{"formula": "Tl2Ac2US6", "sg": "C2/m", "xc": "r2SCAN+rVV10", "b-axis electron effective mass [mₑ]": 12, "electron effective mass at 19° from the a axis [mₑ]": 13, "m_e* (19° from c*) [mₑ]": 18}